DFT results

Formula & Symmetry & Theory & Calculated E$_{g}$ [eV] & experiment \\
\hline
O$_{5}$Ta$_{2}$ & C2/m & HSE06 & 3.9 & O5Ta2 (phase not stated): band gap = 4.0 eV \\
Au5AsS4 & P-1 & vdW-DF & 0.0 & - \\